{"formula": "Hg2SeO2F2", "sg": "P2/c", "xc": "r²SCAN+rVV10", "m_e* (⊥ bc) [m_e]": 0.68, "effective electron mass in the c direction [m_e]": 3.3, "electron effective mass along the b axis [m_e]": 9.5}